First-principles data

BaPd4Si2 (#136) by r2SCAN -> Bader partial charge averaged over Ba sites 1.20 e, Bader partial charge averaged over Pd sites -0.48 e, Bader partial charge averaged over Si sites 0.35 e
(110) PtZn4 surface (#198) by r2SCAN -> work function 4.53 eV
scheelite-type yttrium orthovanadate, at 300 K by r2SCAN -> third- to second-order force ratio F_3/F_2 in percent at classical thermal displacements 14, percentage contribution of four-phonon processes to the scattering of heat-carrying phonons 3, Wigner coherence term as a percentage of total κ_L 5
Al3Ca2Mn (#212) by PBEsol+DMFT at 600 K with a fixed double counting, paramagnetic -> paramagnetic DMFT band gap 0.0 eV, maximum instantaneous local moment along a single axis (DMFT) 3.46 μB, maximum single-axis long-lived local moment of the paramagnetic phase from DMFT 3.30 μB
MnMo2F12 (P-1) by r2SCAN+U+rVV10 -> elastic stiffness C24 4.1 GPa, elastic stiffness C25 0.1 GPa, elastic stiffness C26 0.4 GPa, elastic stiffness C34 2.4 GPa, elastic stiffness C35 -2.6 GPa, elastic stiffness C36 2.5 GPa
BiIn2Pd8 (#12) by r2SCAN -> absorptive part ε_2 of the interband dielectric function averaged from 800 to 2500 nm 32
Fr2AgNbS4 (Fddd) by r2SCAN+rVV10 -> magnitude of e²qQ/h at the Nb site 8.09 MHz, frequency of the uppermost Nb NQR line 1.35 MHz, V_zz at the S nucleus 4.35 ×10²¹ V/m², sulfur electric field gradient (EFG) asymmetry parameter 0.41, magnitude of e²qQ/h at the S site 7.31 MHz, frequency of the uppermost S NQR line 3.75 MHz
Fe2In2SbTe3 (#44) by r2SCAN -> magnetic moment per atom 0.80 μ_B/atom
silicon (Si), pair made of carbon at a substitutional site and interstitial chlorine by HSE06 (remark: the host may rearrange around C_Si–Cl_i(0)) -> defect magnetic moment μ in the q = 0 state 1 μB
HfN2Ti (#141) by r2SCAN -> V_zz at the Hf nucleus 2.14 ×10²¹ V/m², hafnium electric field gradient (EFG) asymmetry parameter 0.00, magnitude of e²qQ/h at the Hf site 174 MHz, frequency of the uppermost Hf NQR line 37.4 MHz, V_zz at the Ti nucleus -0.80 ×10²¹ V/m², titanium electric field gradient (EFG) asymmetry parameter 0.00
Sc3AsS2Se4 (Cm), +2.25% uniaxial strain along [010], other dimensions held by r2SCAN+D3(BJ) -> min. optical phonon freq. at Γ (imag. as negative) 60.24 1/cm
As2CuGa3Se2 (#115), magnesium-on-gallium substitution, site 2f at 0.5 0.5 0.25, in the growth that favours it most by r2SCAN with HSE06 band edges -> E_f(q = 0, E_F = E_VBM) 1.14 eV, E_f(q = -1, E_F = E_VBM) 1.19 eV
amorphous HfSiO4, C on O's site, mean over sites by HSE06 (remark: this method missed its lab check; a learned potential made the glass) -> E_vert(-2→-1) referenced to the valence band maximum 2.27 eV, E_C − E_t, vertical transition -2 → -1 3.67 eV
Cs4Pm3BiS8 (R-3m) by r2SCAN+rVV10 shifted to the HSE06 gap (remark: 4f levels left out) -> photon energy at which the direct absorption coefficient reaches 1 μm⁻¹ 3.38 eV, calculated absorption onset energy minus bandgap 0.49 eV, photon energy at which the direct absorption coefficient reaches 10 μm⁻¹ 3.81 eV, α_direct at λ = 589 nm 0.00 per μm, ideal solar cell efficiency η (thickness L = 0.5 μm, direct absorption) 1.7 %
GeYZn2 (#123) by PBEsol -> min. optical phonon freq. at Γ (imag. as negative) 69.12 1/cm
Ti6NbBi (Amm2) by r2SCAN -> ρ_calc 6.71 g/cm3
Ca2Ir2Ga (Immm) by r2SCAN -> bulk modulus K 101 GPa
HgCN2 (P21/c), (001) surface, ending in N over N and C, from the bulk band edges by HSE06 -> surface EA 2.48 eV
O15Ra5Ta4 (#164) by r2SCAN -> κ_L along the highest-κ direction at 300 K (r2SCAN, BTE) 3.08 W/mK
Lu2O6W (#19) by r2SCAN shifted to the HSE06 gap -> refractive index at 589 nm for light polarized along a 2.19, n (E ∥ b, λ = 589 nm) 2.15, refractive index n_c at 589 nm 2.15
W2Mo2SSe7 (P3m1), +0.5% biaxial strain in the (0001) plane by rev-vdW-DF2 -> direction-averaged hole mass m_h (harmonic mean) 1.144 m_e, ΔE vs. the undeformed cell 0.645 meV per atom, mean in-plane stress (negative in compression) 1.117 GPa
La2FeIr4P3 (P-4m2) by r2SCAN -> magnetic moment per atom 0.00 μ_B/atom
AgF4NaO4V2 (#13) by r2SCAN -> V_zz at the V nucleus -1.89 ×10²¹ V/m², vanadium electric field gradient (EFG) asymmetry parameter 0.78, magnitude of e²qQ/h at the V site 2.38 MHz, frequency of the uppermost V NQR line 0.476 MHz
GeSiO4 (I-4) by r2SCAN -> static dielectric constant ε_0 4.3